1. As2Se2S [R-3m], electrons: r2SCAN + SOC (remark: The undoped crystal's own electrons and holes change the coefficient by 10 μV/K or more up to 10¹⁸ per cm³ at 600 K and up to 10¹⁹ at 900 K, and the second set's often at heavier doping and lower temperature too. Those values hang on the gap, and on giving electrons and holes the same relaxation time. r2SCAN usually makes a gap too narrow. HSE06 gives these bands a gap of 0.80 eV) highest power factor over relaxation time (with a coefficient of at least 100 microvolt per K, 300 K) 9.0 ×10¹⁰ W/(m K² s), highest power factor over relaxation time (with a coefficient of at least 100 microvolt per K, 600 K) 30 ×10¹⁰ W/(m K² s)
2. Br3Cl2NY4 [C2/m, no. 12]: r2SCAN+rVV10 width of hyperbolic range 0.64 eV, mean interband ε2 from 800 to 2500 nm 5.1
3. RhRu3Y2 [R-3m, no. 166]: r2SCAN meta-GGA electrons per atom (filled shells, Y 4d) 2.0, band centre from the Fermi level (filled shells, Y 4d) -2.30 eV, electrons per atom (filled shells, Ru 4d) 7.3, band centre from the Fermi level (filled shells, Ru 4d) -2.49 eV, electrons per atom (filled shells, Rh 4d) 8.3, band centre from the Fermi level (filled shells, Rh 4d) -2.46 eV
4. HfIrRuSi2 [I-4m2, no. 119]: HSE06 hybrid DFT lowest optical phonon at the zone centre (negative if imaginary) 71.02 cm⁻¹
5. Ba2NbO6Ru [Pm-3m, no. 221]: r2SCAN meta-GGA largest atomic moment 0.97 μB, magnetisation 0.09 T, size of the spin polarisation at Fermi level 100 %, lead of parallel spins over the best other order 23 meV per magnetic atom
6. Ag3Pd [P63/mmc, no. 194]: r2SCAN meta-GGA lattice constant a 5.720 Å, lattice constant c 4.692 Å
7. HgMg2ZnSeTe3 [Amm2]: DFT (PBEsol) volume 30.4 Å³ per atom
8. C3Sc2Ta2 [C2/m, no. 12]: r2SCAN meta-GGA elastic constant (C46) 14.7 GPa
9. ZrPd2Zn [P63/mmc]: PET-OMAD-S (machine-learned potential) shear modulus (Hill average) 41.89 GPa, Young's modulus (Hill average) 114.5 GPa, elastic constant C11 206.7 GPa, elastic constant C12 120.0 GPa, elastic constant C13 98.78 GPa, elastic constant C33 240.6 GPa
10. CoPt3Te8 [C2/m]: r2SCAN+rVV10 plasma frequency 3.44 eV, rms Fermi velocity 7.83 ×10⁵ m/s, resistivity times mean free path 35.4 ×10⁻¹⁶ Ω m², lowest plasma frequency 2.93 eV, highest plasma frequency 3.69 eV, resistivity times mean free path along best axis 31.9 ×10⁻¹⁶ Ω m²
11. La4RhPt [P21/m]: r2SCAN meta-GGA energy of formation -0.73 eV per atom
12. lithiotantite (LiO8Ta3), holes: HSE06 + SOC Seebeck coefficient at 900 K (doping 1e+18 per cm³) 810 μV/K, Seebeck coefficient at 900 K (doping 1e+19 per cm³) 611 μV/K, Seebeck coefficient at 900 K (doping 1e+20 per cm³) 413 μV/K, Seebeck coefficient at 900 K (doping 1e+21 per cm³) 221 μV/K